DFT results

DFT-HSE06 predicts that LuVPO (space group Pmma) has a magnetic moment of 0.00 μB per formula unit.
DFT-r2SCAN gives VO(AsO<sub>4</sub>) (space group P4/n) a total spin moment of 0.00 μB/formula unit.
r2SCAN+rVV10 predicts that CuZr<sub>2</sub>S<sub>4</sub> (space group Fd-3m) has a magnetic moment of 0.00 μB per formula unit.
MS0 predicts that AmCl<sub>3</sub> (space group P6<sub>3</sub>/m) has a total spin moment per formula unit of 6.00 μB.
DFT-r2SCAN gives Cu<sub>3</sub>Mn(IO<sub>3</sub>)<sub>6</sub> (space group P-1) (remark: the magnetic order is undecided) a magnetic moment of 4.00 μB/formula unit.
DFT-r2SCAN predicts that Mo<sub>6</sub>Co<sub>7</sub> (space group R-3m) (remark: the magnetic order is undecided) has a net moment m per formula unit of 11.68 μ_B.
DFT-r2SCAN gives NaCa2GdTe4 (space group I4/mmm) a total magnetic moment of 0.00 μB per formula unit.
PBE0 predicts that Na<sub>3</sub>Sr<sub>2</sub>SbO<sub>6</sub> (space group C2/m) has a total magnetic moment of 0.00 μB/formula unit.
rev-vdW-DF2 gives W<sub>3</sub>VS<sub>5</sub>Se<sub>3</sub> (space group P3m1) (remark: another spin order may be lower) a net magnetic moment of 0.77 μB/formula unit.
DFT-r2SCAN gives TaNb<sub>2</sub>Au (space group Cmmm) a magnetic moment per formula unit of 0.00 μB.
DFT-r2SCAN gives Sr<sub>2</sub>YPaO<sub>6</sub> (space group P2<sub>1</sub>/c) a net moment m per formula unit of 0.00 μ_B.
r2SCAN+U predicts that Fe5Sb(PO4)6 (space group P1) has a M<sub>tot</sub> of 3.00 μB per formula unit.
DFT-r2SCAN predicts that monoclinic HfMo<sub>2</sub>O<sub>8</sub> (space group C2/c) has a magnetic moment per formula unit of 0.00 μB.
DFT-r2SCAN predicts that SrV<sub>2</sub>O<sub>6</sub> (space group Pnma) has a total magnetic moment of 0.00 μB/formula unit.
DFT-r2SCAN gives antiperovskite Ca3BiN (space group Pm-3m) a total magnetic moment of 0.00 μB/formula unit.
DFT-r2SCAN predicts that CuVO3 (space group R3c) has a magnetic moment of 0.00 μB/formula unit.